CaYNi$_{4}$P$_{4}$ (P4/mmm, no. 123) | r²SCAN | field gradient Vzz (Ni): 1.21 ×10²¹ V/m² | field gradient's asymmetry (Ni): 0.71 | quadrupole coupling size (Ni): 4.74 MHz | highest NQR line (Ni): 2.56 MHz
AgSbTeSe (Cm, no. 8) | r²SCAN+rVV10 | field gradient Vzz (Ag): -3.98 ×10²¹ V/m² | field gradient's asymmetry (Ag): 0.57 | field gradient Vzz (Sb): -13.2 ×10²¹ V/m² | quadrupole coupling size (Sb): 173 MHz | highest NQR line (Sb): 51.8 MHz
Ir$_{3}$Te$_{4}$Se$_{2}$ (C2/m, no. 12) | r²SCAN | field gradient Vzz (Se): 12.5 ×10²¹ V/m² | field gradient's asymmetry (Se): 0.49
LiAgTcCl$_{6}$ (P$\bar{3}$1c, no. 163) | r²SCAN | field gradient Vzz (Li): 0.00 ×10²¹ V/m² | field gradient Vzz (Ag): -1.23 ×10²¹ V/m² | field gradient's asymmetry (Ag): 0.05 | field gradient Vzz (Tc): 0.089 ×10²¹ V/m² | field gradient's asymmetry (Tc): 0.74 | quadrupole coupling size (Tc): 0.279 MHz
BaYFe$_{4}$O$_{7}$ (P2$_{1}$, no. 4) | r²SCAN+U | field gradient Vzz (Ba): -8.20 ×10²¹ V/m² | field gradient's asymmetry (Ba): 0.35 | quadrupole coupling size (Ba): 46.8 MHz | highest NQR line (Ba): 23.9 MHz | field gradient Vzz (Y): 2.61 ×10²¹ V/m² | field gradient's asymmetry (Y): 0.51
Ag$_{2}$InBSe$_{4}$ (I$\bar{4}$, no. 82) | r²SCAN | field gradient Vzz (In): -1.69 ×10²¹ V/m² | field gradient's asymmetry (In): 0.00 | quadrupole coupling size (In): 31.6 MHz | highest NQR line (In): 5.26 MHz | field gradient Vzz (B): 0.013 ×10²¹ V/m² | field gradient's asymmetry (B): 0.00
Y$_{2}$Ir$_{5}$AlB$_{2}$ (P4/mbm, no. 127) | r²SCAN | field gradient Vzz (B): 0.19 ×10²¹ V/m² | field gradient's asymmetry (B): 0.93
Ca4PtAg (P4/mmm) | r²SCAN | field gradient Vzz (Ca): -0.69 ×10²¹ V/m² | field gradient's asymmetry (Ca): 0.78 | quadrupole coupling size (Ca): 0.677 MHz | highest NQR line (Ca): 0.136 MHz | field gradient Vzz (Ag): -1.11 ×10²¹ V/m² | field gradient's asymmetry (Ag): 0.00
SnTe$_{2}$ (I4/mmm, no. 139) | r²SCAN+rVV10 | field gradient Vzz (Sn): -2.53 ×10²¹ V/m² | field gradient's asymmetry (Sn): 0.00
BaUTiO$_{6}$ (P2$_{1}$/c, no. 14) | r²SCAN | field gradient Vzz (Ba): -8.73 ×10²¹ V/m² | field gradient's asymmetry (Ba): 0.08 | quadrupole coupling size (Ba): 49.8 MHz | highest NQR line (Ba): 24.9 MHz | field gradient Vzz (U): 78.1 ×10²¹ V/m² | field gradient's asymmetry (U): 0.47
KUVO$_{6}$ (P2$_{1}$/c, no. 14) | r²SCAN | field gradient Vzz (K): -1.70 ×10²¹ V/m² | field gradient's asymmetry (K): 0.45 | quadrupole coupling size (K): 2.48 MHz | highest NQR line (K): 1.28 MHz | field gradient Vzz (U): 91.5 ×10²¹ V/m² | field gradient's asymmetry (U): 0.23
Sr$_{2}$IrSnN (P4/mmm, no. 123) | r²SCAN | field gradient Vzz (N): -5.20 ×10²¹ V/m² | field gradient's asymmetry (N): 0.00 | quadrupole coupling size (N): 2.57 MHz | highest NQR line (N): 1.93 MHz
Na$_{2}$LiLaBr$_{6}$ (R3, no. 146) | r²SCAN+rVV10 | field gradient Vzz (Li): 0.005 ×10²¹ V/m² | field gradient's asymmetry (Li): 0.00 | quadrupole coupling size (Li): 0.0050 MHz | highest NQR line (Li): 0.0025 MHz | field gradient Vzz (La): 0.40 ×10²¹ V/m² | field gradient's asymmetry (La): 0.00
K$_{2}$Hg$_{2}$Br$_{5}$ (C2/m, no. 12) | r²SCAN+rVV10 | field gradient Vzz (K): 0.82 ×10²¹ V/m² | field gradient's asymmetry (K): 0.77 | quadrupole coupling size (K): 1.19 MHz | highest NQR line (K): 0.653 MHz
CaNiGe$_{3}$ (Cmmm, no. 65) | r²SCAN | field gradient Vzz (Ca): -0.72 ×10²¹ V/m² | field gradient's asymmetry (Ca): 0.77 | quadrupole coupling size (Ca): 0.706 MHz | highest NQR line (Ca): 0.142 MHz | field gradient Vzz (Ni): -4.55 ×10²¹ V/m² | field gradient's asymmetry (Ni): 0.35
HfCo6Ge6 (P6/mmm) | r²SCAN | field gradient Vzz (Hf): -13.9 ×10²¹ V/m² | field gradient's asymmetry (Hf): 0.00 | quadrupole coupling size (Hf): 1136 MHz | highest NQR line (Hf): 243 MHz | field gradient Vzz (Co): 1.38 ×10²¹ V/m² | field gradient's asymmetry (Co): 0.76
Lu(IO$_{3}$)F$_{2}$ (C2, no. 5) | r²SCAN | field gradient Vzz (Lu): -13.3 ×10²¹ V/m² | field gradient's asymmetry (Lu): 0.56 | quadrupole coupling size (Lu): 1124 MHz | highest NQR line (Lu): 233 MHz | field gradient Vzz (I): -57.6 ×10²¹ V/m² | field gradient's asymmetry (I): 0.04
SrCaCu$_{2}$Ge$_{2}$ (P$\bar{3}$m1, no. 164) | r²SCAN | field gradient Vzz (Sr): -3.44 ×10²¹ V/m² | field gradient's asymmetry (Sr): 0.00 | quadrupole coupling size (Sr): 25.4 MHz | highest NQR line (Sr): 4.23 MHz | field gradient Vzz (Ca): -0.81 ×10²¹ V/m² | field gradient's asymmetry (Ca): 0.00
BaAgInGe2 (I-4m2) | r²SCAN | field gradient Vzz (Ba): 3.77 ×10²¹ V/m² | field gradient's asymmetry (Ba): 0.00 | quadrupole coupling size (Ba): 21.5 MHz | highest NQR line (Ba): 10.8 MHz | field gradient Vzz (Ag): -3.39 ×10²¹ V/m² | field gradient's asymmetry (Ag): 0.00
Cs$_{4}$RbKAs$_{2}$ (P$\bar{6}$m2, no. 187) | r²SCAN+rVV10 | field gradient Vzz (Rb): 10.4 ×10²¹ V/m² | field gradient's asymmetry (Rb): 0.00 | quadrupole coupling size (Rb): 33.5 MHz | highest NQR line (Rb): 16.8 MHz | field gradient Vzz (K): 4.11 ×10²¹ V/m² | field gradient's asymmetry (K): 0.00
Gd$_{2}$Ni$_{2}$Al (Immm, no. 71) | r²SCAN | field gradient Vzz (Gd): 8.62 ×10²¹ V/m² | field gradient's asymmetry (Gd): 0.40 | quadrupole coupling size (Gd): 265 MHz | highest NQR line (Gd): 136 MHz | field gradient Vzz (Ni): 4.59 ×10²¹ V/m² | field gradient's asymmetry (Ni): 0.19
Cm2Rh3Cu (R-3m) | r²SCAN | field gradient Vzz (Rh): -8.80 ×10²¹ V/m² | field gradient's asymmetry (Rh): 0.48 | field gradient Vzz (Cu): -4.41 ×10²¹ V/m² | field gradient's asymmetry (Cu): 0.00 | quadrupole coupling size (Cu): 23.5 MHz | highest NQR line (Cu): 11.7 MHz
La$_{3}$Mg$_{4}$In$_{4}$ (Immm, no. 71) | r²SCAN | field gradient Vzz (Mg): -0.60 ×10²¹ V/m² | field gradient's asymmetry (Mg): 0.50 | quadrupole coupling size (Mg): 2.87 MHz | highest NQR line (Mg): 0.825 MHz
W$_{2}$Mn$_{3}$Si (P6$_{3}$/mmc, no. 194) | r²SCAN | field gradient Vzz (Si): -4.25 ×10²¹ V/m² | field gradient's asymmetry (Si): 0.00